Calculated properties

Task: estimate the DFT (r2SCAN) result for the a-Al0.7B0.3N/GaN interface (remark: a learned potential made the glass).
Answer: insulator density 2.64 g/cm³ and insulator's optical permittivity 3.90

Task: estimate the DFT (r2SCAN) result for the a-SiO2/Ga2AsP interface (remark: a learned potential made the glass; this method failed its lab check).
Answer: insulator density 2.308 g/cm³ and insulator's optical permittivity 2.179